Simulation summary

We ran DFT (r2SCAN) on SrAl2SnSi [P3m1] and found that its ⟨V$_{Bader}$⟩(Sr) is 20.4 Å³, its ⟨V$_{Bader}$⟩(Al) is 11.2 Å³, its ⟨V$_{Bader}$⟩(Sn) is 43.9 Å³ and its ⟨V$_{Bader}$⟩(Si) is 39.6 Å³.

When FeSn [No. 51] is calculated with DFT (r2SCAN), the ⟨V$_{Bader}$⟩(Fe) is 13.1 Å³ and the ⟨V$_{Bader}$⟩(Sn) is 23.9 Å³.

We ran DFT (r2SCAN) on Cu$_3$Ag [No. 65] and found that its ⟨V$_{Bader}$⟩(Cu) is 12.1 Å³ and its ⟨V$_{Bader}$⟩(Ag) is 15.6 Å³.

We ran DFT (r2SCAN) on NbSiP [No. 139] and found that its ⟨V$_{Bader}$⟩(Nb) is 14.1 Å³, its ⟨V$_{Bader}$⟩(Si) is 14.6 Å³ and its ⟨V$_{Bader}$⟩(P) is 18.9 Å³.